{"compound": "Al2Co2FeIrMn2", "space_group": "P-4m2, No. 115", "method": "DFT (r2SCAN)", "CIE L*": 76, "a*": 3, "yellowness (b*)": 1, "C* (CIELAB color)": 3}
{"compound": "CuNi6S8", "space_group": "R-3, No. 148", "method": "r2SCAN+SOC", "μ₀M_spin [T]": 0.12}
{"compound": "MoNiO3", "space_group": "P-1, No. 2", "method": "DFT (r2SCAN)", "largest atomic magnetic moment [μ_B]": 1.55, "volume magnetization μ_0M [T]": 0.00, "energy of the lowest non-ferromagnetic order relative to the ferromagnetic state [meV per magnetic atom]": -27}
{"compound": "B3Cr3Rh", "space_group": "Cmcm, No. 63", "method": "DFT (r2SCAN)", "max. atomic-sphere spin moment m_s [μ_B]": 2.03}